When CsFeCuAs2 [P4/nmm] is calculated with DFT-r2SCAN, the volume of the unit cell is 242.9 Å³, the number of formula units Z is 2 and the volume per atom is 24.29 Å³.

We ran DFT-PBEsol on Te3Se [Im-3m] and found that its volume of the unit cell (Z = 2) is 230.7 Å³.

We ran DFT-HSE06 on Mg5S2Se2Te [R3m] and found that its volume of the unit cell (hexagonal axes) is 784.7 Å³, its number of formula units Z is 3 and its volume per atom is 26.16 Å³.

When Pb2CuMgO4 [P4/mmm] is calculated with DFT-PBE, the volume of the unit cell (8 atoms) is 134.0 Å³.

When Hf7V [P-6m2] is calculated with DFT-PBEsol (remark: doubtful), the volume of the unit cell (8 atoms) is 164.6 Å³ and the volume per atom is 20.58 Å³.

When Ti3MoCu2 [P4/mmm] is calculated with r²SCAN+SOC, the volume of the unit cell is 88.84 Å³ and the number of formula units Z is 1.

When indium niobate [P2/c] is calculated with PBEsol, at 300 K with vibrations, on the crystal relaxed again in that, the volume of the unit cell (Z = 2) is 145.7 Å³.

When GeSi3O8 [Pmmm] is calculated with rigid-ion Morse (force field), the volume of the unit cell is 103.4 Å³, the number of atoms in the cell is 12 and the volume per atom is 8.613 Å³.

We ran SevenNet-0 (machine-learned potential) on Cs2AgCl [Cmcm] and found that its volume of the unit cell (Z = 4) is 753.0 Å³ and its volume per atom is 47.06 Å³.

When BeCd2SSe2 [Imm2] is calculated with DFT-PBEsol, the volume of the unit cell (Z = 2) is 274.5 Å³.

We ran DFT-PBEsol on TaMoN2 [P-3m1] and found that its volume of the unit cell is 122.6 Å³ and its number of formula units Z is 3.

We ran r²SCANh on Sc3CrO6 [R-3] and found that its volume of the unit cell (hexagonal axes, Z = 6) is 676.8 Å³.

When tetragonal CrB [I41/amd] is calculated with DFT-PBE, the volume of the unit cell (16 atoms) is 133.3 Å³.

We ran PET-OMat-S (machine-learned potential) on K6S2Se [I4/mmm] and found that its volume of the unit cell is 649.1 Å³ and its number of atoms in the cell is 18.

When Ag2Au4Zn5 [C2/m] is calculated with DFT-r2SCAN, the volume of the unit cell is 366.5 Å³, the number of formula units Z is 2 and the volume per atom is 16.66 Å³.

When PtAsCu6 [Fm-3m] is calculated with PET-OMat-S (machine-learned potential), the volume of the unit cell (Z = 4) is 416.5 Å³.

We ran DFT (LDA) on TiTc2Ga [Fm-3m] and found that its volume of the unit cell is 220.6 Å³, its number of atoms in the cell is 16 and its volume per atom is 13.79 Å³.

We ran rVV10 on carbon ditelluride [Pnma] and found that its volume of the unit cell is 401.9 Å³ and its number of atoms in the cell is 12.

We ran MACE-MPA-0 (machine-learned potential) on magnesium zirconate [R3c] and found that its volume of the unit cell (hexagonal axes, Z = 6) is 358.4 Å³ and its volume per atom is 11.95 Å³.

When B1 tantalum carbide is calculated with DFT (LDA), the volume of the unit cell is 86.63 Å³, the number of formula units Z is 4 and the volume per atom is 10.83 Å³.

When CaV(BO3)2 [P-1] is calculated with DFT-r2SCAN, the volume of the unit cell (10 atoms) is 102.6 Å³.

When ZrCl4 [P2/c] is calculated with PET-OMAD-S+D3(BJ) (machine-learned potential), the volume of the unit cell (10 atoms) is 256.1 Å³.

When Bi4S3Se3 [Pmc21] is calculated with DFT-r2SCAN, the volume of the unit cell is 552.1 Å³ and the number of formula units Z is 2.

We ran DFT (LDA) on Ti5Mo3 [P4/mmm] and found that its volume of the unit cell is 122.5 Å³, its number of atoms in the cell is 8 and its volume per atom is 15.31 Å³.

When Ge2Si [I41/amd] is calculated with DFT-PBEsol, the volume of the unit cell (12 atoms) is 260.9 Å³.

When SrPd(SO4)2 [R-3] is calculated with DFT-r2SCAN, the volume of the unit cell (hexagonal axes, 36 atoms) is 440.6 Å³.

When Mg11Ni4Ga9 [Cmmm] is calculated with DFT-r2SCAN, the volume of the unit cell (Z = 2) is 820.3 Å³.

We ran vdW-DF-cx on AlSF [P4/nmm] and found that its volume of the unit cell (Z = 2) is 78.77 Å³.

When La6CuSn2 [P-62m] is calculated with DFT-r2SCAN, the volume of the unit cell is 285.4 Å³ and the number of formula units Z is 1.

We ran DFT-PBEsol on Sr4Zn3F14 [P-62m] and found that its volume of the unit cell (Z = 1) is 280.6 Å³.

We ran DFT-r2SCAN on Ca3MgTe4O16 [C2] and found that its volume of the unit cell is 606.4 Å³ and its number of formula units Z is 2.

We ran DFT-r2SCAN on C14 MgCo2 [P63/mmc] and found that its volume of the unit cell (12 atoms) is 158.3 Å³.